Simulation summary

NbAlO4 in #216 | mBEEF | unit cell volume: 557.5 Å³ | number of atoms in the cell: 24 | volume per atom: 23.23 Å³
ReCr2O6 in #162 | r2SCAN | unit cell volume: 88.38 Å³ | number of formula units Z: 1
AuBaAs in P-6m2 | LDA | unit cell volume (Z = 1): 78.27 Å³ | volume per atom: 26.09 Å³
FeB2 in #194 | OFR2 | unit cell volume (Z = 2): 45.29 Å³